Computed values

Compound	Symmetry	Theory	Remark	Result
Zr3CuZn2	P4/mmm	r²SCAN	-	volume of the conventional unit cell 107.9 Å³; number of atoms in the cell 6
In3Ir4O14Y	R-3m, #166	HSE	doubtful	volume of the conventional unit cell (hexagonal axes) 749.6 Å³; number of formula units Z 3; volume per atom 11.36 Å³